Compound, Symmetry, Theory, Result
Cs4IrRhBr10, I4/mmm, PET-OMat-S (machine-learned potential), conventional cell volume 1284 Å³; number of formula units Z 2
rhombohedral germanium(II) selenide, -, PBE, conventional cell volume (hexagonal axes) 142.0 Å³; number of formula units Z 3; volume per atom 23.67 Å³
TlAgSe, P-62m, PBE, conventional cell volume (9 atoms) 226.0 Å³
NpRh2Ge2, I4/mmm, HISS, conventional cell volume 177.9 Å³; number of atoms in the cell 10
niobium monotelluride (NbTe), P-6m2, PBEsol, conventional cell volume 41.97 Å³; number of atoms in the cell 2
Na5LiCl6, C2/m, r²SCAN, conventional cell volume (24 atoms) 508.6 Å³
CdZnS2, P3m1, Stillinger-Weber (force field), conventional cell volume 88.62 Å³; number of formula units Z 1
CsNaO, P4/nmm, TPSS, conventional cell volume 144.1 Å³; number of atoms in the cell 6
Gd2MgCrO6, P-1, r²SCAN+U, conventional cell volume 111.7 Å³; number of formula units Z 1; volume per atom 11.17 Å³
Sr4SbAs, Cmcm, GAM, conventional cell volume (24 atoms) 903.4 Å³; volume per atom 37.64 Å³
RbVWCl6, P3m1, r²SCAN+U, conventional cell volume 269.8 Å³; number of formula units Z 1
La2Te, I4/mmm, r²SCAN, conventional cell volume (12 atoms) 387.6 Å³